First-principles data

Compound; Symmetry; Theory; Remark; Result
Be2Zn3Se4Te; R3m, no. 160; SevenNet-0+D3(BJ) (machine-learned potential); -; unit cell volume (hexagonal axes, 30 atoms) 640.5 Å³
AgCrP2Se6; C2, no. 5; DFT-LDA; -; "conventional cell volume 440.5 Å³; number of formula units Z 2"
AlB2-type ScB2; -; DFT (PBEsol); -; "unit cell volume 29.57 Å³; number of atoms in the cell 3"
Ba2CaAl; P4/mmm, no. 123; r2SCAN meta-GGA; -; unit cell volume (Z = 1) 179.2 Å³
SnSi8C; R3m, no. 160; HSEsol; -; "unit cell volume (hexagonal axes) 570.3 Å³; number of formula units Z 3"
Hf3Cu4; I4/mmm; r2SCAN meta-GGA; -; "cell volume V (14 atoms) 222.7 Å³; volume per atom 15.91 Å³"
SrIr2Ge2; I4/mmm, no. 139; r2SCAN meta-GGA; -; "cell volume V (Z = 2) 190.4 Å³; volume per atom 19.04 Å³"
zinc-blende SnC; -; rev-vdW-DF2; -; unit cell volume (Z = 4) 134.0 Å³
GeSiO4; P3_121, no. 152; r2SCAN meta-GGA; -; "cell volume 234.5 Å³; number of formula units Z 3"
AuBr; Cmme, no. 67; r2SCAN+D4; -; unit cell volume (Z = 4) 225.4 Å³
IrPtPd2Ge4; Pm, no. 6; r2SCAN meta-GGA; -; unit cell volume (Z = 1) 128.0 Å³
Ba3SrC6; P1; r2SCAN+rVV10; -; "unit cell volume 195.3 Å³; number of formula units Z 1"
Ba12SrAg5; Immm, no. 71; r2SCAN meta-GGA; -; volume of the conventional unit cell (Z = 2) 1757 Å³
Ga2AlAs2Sb; Cm, no. 8; DFT (PBE); -; "unit cell volume (24 atoms) 618.0 Å³; volume per atom 25.75 Å³"
Mn2P; P4/nmm, no. 129; HSE06 hybrid DFT; "not the ground state; doubtful"; "cell volume V (Z = 2) 98.28 Å³; volume per atom 16.38 Å³"
SrClBr; R-3m, no. 166; optB88-vdW; -; "unit-cell volume (hexagonal axes) 560.1 Å³; number of atoms in the cell 18; volume per atom 31.12 Å³"